compound & space group & case & experiment & method & theoretical E$_{g}$ [eV] \\
\hline
weberite-type Na$_{2}$Te$_{2}$O$_{7}$ & - & - & - & r²SCANh & 2.59 \\
AlAgGeS$_{4}$ & No. 82 & - & - & GGA-PBEsol & 2.02 \\
Ba$_{2}$SbSnAs & No. 11 & - & - & r²SCAN0 & 0.98 \\
RbNaZnS2 & C2/c & - & - & HSE & 3.43 \\
In2USnBr8 & P-1 & - & - & HSE & 1.99 \\
SnCdCu$_{2}$Te$_{2}$S$_{2}$ & No. 42 & - & - & HISS & 1.06 \\
Nb$_{2}$TiGe & No. 63 & - & - & r²SCAN & 0.00 \\
ordered CdGe$_{0.5}$Si$_{0.5}$N$_{2}$ & No. 121 & +1.5% biaxial strain parallel to (001) & - & HSE & 1.63 \\
Rh$_{3}$Mg$_{2}$Ge$_{2}$(10-11) slab & No. 166 & 7.2-Å-thick slab & - & r²SCAN & 0.00 \\
Ag$_{6}$CaGe$_{2}$ & No. 123 & - & - & HSE & 0.00 \\
Be$_{9}$Hg$_{2}$Te$_{9}$ & No. 156 & - & - & r²SCAN & 1.04 \\
KTlVCl4 & I4mm & - & - & HSE & 3.82 \\
SrBa$_{5}$O$_{6}$ & No. 12 & - & - & HSE & 3.48 \\
Al$_{2}$AsO$_{7}$H$_{3}$ & No. 12 & - & - & HSE & 6.36 \\
SbGa$_{3}$Se$_{4}$TeS & No. 8 & - & - & r²SCAN & 1.13 \\
Ga$_{2}$HgCs$_{4}$SiTe$_{8}$ & No. 9 & - & - & HSE & 1.27 \\
K2Ag2Cd2Se3S & P1 & - & - & GGA-PBEsol & 1.61 \\
MoAl$_{6}$InAg$_{8}$F$_{32}$ & No. 2 & - & - & r²SCANh & 2.14 \\
TaRbTeO$_{6}$ & No. 13 & - & - & r²SCAN & 3.03 \\
TaNb3Se8 & R-3m & - & - & HSE & 0.00 \\
ZrSi$_{5}$N$_{8}$ & No. 166 & - & - & HSE & 2.93 \\
AgCu$_{3}$ & No. 139 & - & - & r²SCAN & 0.00 \\
Sr$_{2}$HTeF & No. 119 & - & - & HSE & 2.74 \\
LiSrAl$_{3}$N$_{4}$ (strontium lithium aluminum nitride) & No. 2 & based on the r2SCAN crystal structure & optical gap 4.7 eV & G0W0 from r²SCAN & 4.78 \\